r2SCAN+rVV10 gives monoclinic LaZnCl<sub>5</sub> (C2/c) a size of the Zn NMR quadrupolar coupling C<sub>Q</sub> of 3.27 MHz and a highest Zn NQR frequency of 0.958 MHz.
r²SCAN gives Y2CoNi (P21/m) a size of the Ni NMR quadrupolar coupling C<sub>Q</sub> of 5.43 MHz and a highest Ni NQR frequency of 3.01 MHz.
r²SCAN predicts that tetragonal La<sub>2</sub>Pt<sub>3</sub>InGa<sub>4</sub> (P-4m2) has a size of the In NMR quadrupolar coupling C<sub>Q</sub> of 162 MHz and a highest In NQR frequency of 27.1 MHz.
r²SCAN gives tetragonal Ta<sub>4</sub>MnSi<sub>3</sub> (I4/mcm) a size of the Mn NMR quadrupolar coupling C<sub>Q</sub> of 42.0 MHz and a highest Mn NQR frequency of 12.5 MHz.
r2SCAN+U predicts that orthorhombic CaNi<sub>2</sub>Fe(PO<sub>4</sub>)<sub>3</sub> (Imma) has a size of the Ni NMR quadrupolar coupling C<sub>Q</sub> of 1.53 MHz, a highest Ni NQR frequency of 0.828 MHz, a main component V<sub>zz</sub> of the EFG tensor at Fe of 8.91 ×10²¹ V/m² and a quadrupole asymmetry parameter for iron of 0.46.
r²SCAN gives rhombohedral ZrNi<sub>9</sub>In<sub>2</sub> (R-3m) a size of the In NMR quadrupolar coupling C<sub>Q</sub> of 24.8 MHz and a highest In NQR frequency of 4.13 MHz.
r²SCAN predicts that tetragonal CsOsO<sub>4</sub> (I4<sub>1</sub>/a) has a size of the O NMR quadrupolar coupling C<sub>Q</sub> of 4.13 MHz and a highest O NQR frequency of 1.11 MHz.
r²SCAN predicts that rhombohedral Ba<sub>2</sub>RhPdGa<sub>6</sub> (R-3m) has a size of the Ga NMR quadrupolar coupling C<sub>Q</sub> of 35.9 MHz and a highest Ga NQR frequency of 18.7 MHz.